crystal & space group & method & result \\
\hline
Mo & R$\bar{3}$m, No. 166 & DFT-PBEsol & unit cell volume (hexagonal axes, 9 atoms) 140.2 Å³ \\
HfN$_6$NbTa$_2$Ti$_2$ & Pmm2, No. 25 & DFT-PBE & unit cell volume 127.3 Å³; number of formula units Z 1; volume per atom 10.61 Å³ \\
fluorite-type Cl$_2$Sr & Fm$\bar{3}$m, No. 225 & rVV10 & unit cell volume 340.6 Å³; number of atoms in the cell 12 \\
Cl$_3$LiPb & Ia$\bar{3}$, No. 206 & r²SCAN+rVV10 & unit cell volume (Z = 32) 4019 Å³ \\
Be$_2$Pd & Fddd, No. 70 & DFT (r2SCAN) & unit cell volume (24 atoms) 247.0 Å³; volume per atom 10.29 Å³ \\
CuMg$_4$Pd$_3$ & R$\bar{3}$m, No. 166 & DFT (r2SCAN) & unit cell volume (hexagonal axes) 375.1 Å³; number of formula units Z 3 \\
BiLiO$_6$Ti$_2$ & R3, No. 146 & SevenNet-0 (machine-learned potential) & unit cell volume (hexagonal axes) 353.8 Å³; number of formula units Z 3 \\
CrLaMoN$_4$ & Pnma, No. 62 & DFT (r2SCAN) & unit cell volume 401.8 Å³; number of formula units Z 4 \\
Al$_3$AsInP$_3$ & P3m1, No. 156 & DFT-PBEsol & unit cell volume 177.8 Å³; number of atoms in the cell 8; volume per atom 22.23 Å³ \\
Cl$_4$I$_4$NbSb & Pmmm, No. 47 & PBE+D3(BJ) & unit cell volume 307.5 Å³; number of formula units Z 1 \\
ilmenite-type O$_3$TiZn & - & rigid-ion Morse (force field) & unit cell volume (hexagonal axes) 310.7 Å³; number of formula units Z 6 \\
BaTaNbO6 & P3c1 & DFT (r2SCAN) & unit cell volume (18 atoms) 281.3 Å³ \\